1. SnRu<sub>2</sub>Ba (R-3m): HSE06 average DOS within approximately ±0.2 eV of the Fermi level 0.380 states/eV per atom, spin polarization around the Fermi energy 66.12 %, largest single-site spin moment (m<sub>max</sub>) 0.907 μ_B
2. hexagonal tantalum diboride, +2.4% biaxial strain in the (10-10) plane: BEEF-vdW average DOS within approximately ±0.2 eV of the Fermi level 0.377 states/eV per atom, ⟨v<sub>F</sub>⟩ 7.991 10⁵ m/s, E<sub>strained</sub> − E<sub>unstrained</sub> 20.01 meV/atom, average in-plane stress (tensile positive) 13.98 GPa
3. RhRu<sub>4</sub>Ti<sub>5</sub>(110) slab (P4/mmm), 4.3 Å film: PBEsol average DOS within approximately ±0.2 eV of the Fermi level 0.675 states/eV per atom
4. GaZnAu<sub>2</sub>La (I-4m2): TM average DOS within approximately ±0.2 eV of the Fermi level 0.621 states/eV per atom